| formula | space group | case | method | result |
|---|---|---|---|---|
| molybdenum zirconium vanadium telluride MoZrVTe₆ | #8 | - | PBEsol+DMFT | max. long-lived d moment (PM state) 0.362 μB; largest equal-time local magnetic moment of any d shell 1.943 μB; mass enhancement m*/m 1.187 |
| Mn-Co-Ni compound MnCo₂Ni | #119 | - | PBEsol+DMFT | max. long-lived d moment (PM state) 3.117 μB; largest equal-time local magnetic moment of any d shell 3.402 μB |
| V-Fe compound V₃Fe₄ | #139 | (001) biaxial strain, ε = +2% | PBEsol+DMFT | max. long-lived d moment (PM state) 1.274 μB; largest equal-time local magnetic moment of any d shell 2.083 μB; mass enhancement m*/m 2.797 |
| Co-Fe-Al-In compound Co₆Fe₃Al₂In | #71 | uniaxially strained by -0.75% along [100] | PBEsol+DMFT | max. long-lived d moment (PM state) 2.558 μB; largest equal-time local magnetic moment of any d shell 2.767 μB |
| copper aluminum sulfide Cu₃AlS₄ | #121 | uniaxially strained by +1.5% along [001] | PBEsol+DMFT | max. long-lived d moment (PM state) 0.035 μB; largest equal-time local magnetic moment of any d shell 0.486 μB; mass enhancement m*/m 1.033 |
| TiMnRuSi | F-43m | - | PBEsol+DMFT | max. long-lived d moment (PM state) 0.804 μB; largest equal-time local magnetic moment of any d shell 2.018 μB |
| Hf3Pd4Bi2Sb2 | Fmm2 | V substituting for Hf (site 2 of 2), 1 in 9 | PBEsol+DMFT | max. long-lived d moment (PM state) 2.773 μB; largest equal-time local magnetic moment of any d shell 3.261 μB |
| TiAg | Pmma | - | PBEsol+DMFT | max. long-lived d moment (PM state) 0.679 μB; largest equal-time local magnetic moment of any d shell 1.798 μB; mass enhancement m*/m 1.648 |